DFT results

Formula, Space group, Theory, Remark, Result
Rb2GeBr4, Pnma, r2SCAN meta-GGA, -, magnetic moment per formula unit 0.00 μB
LaCoRhPt₃, Imma, DFT-LDA, not the ground state, magnetic moment 1.24 μB/formula unit
K2ScIO6, Fm-3m, r2SCAN meta-GGA, -, net moment 0.00 μB/formula unit
BaCoOSe, Cmcm, GGA-PBE, another spin order may be lower, magnetic moment per formula unit 3.00 μB
CeAu₂Si₂, I4/mmm, OFR2, other calculations of this phase find no net moment, magnetic moment 0.91 μB per formula unit
FePb₂, Fmmm, GGA-PBEsol, -, net moment 0.00 μB/formula unit
hexagonal ScRuSi, -, r2SCAN meta-GGA, -, net moment per formula unit 0.00 μB
CaCd₂Se₂S, Cmc2₁, r2SCAN+rVV10, -, magnetic moment 0.00 μB/formula unit
BiVH₆, R3̄, GGA-PBEsol, another spin order may be lower, total moment μ_tot 2.04 μB per formula unit
U₂TiTaN₆, C2/m, r2SCAN meta-GGA, the magnetic order is undecided, total magnetic moment 0.00 μB per formula unit
LaPd₂O₄, I4₁/a, r2SCAN meta-GGA, the magnetic order is undecided, magnetic moment 0.45 μB/formula unit
IrWO₅, P2₁, r2SCAN+rVV10, the magnetic order is undecided, total spin moment 0.4 μB/formula unit